Computed values

Task: estimate the r²SCAN result for NbSnSrN₃ (Pbcn).
Answer: total spin moment 0.00 μB per formula unit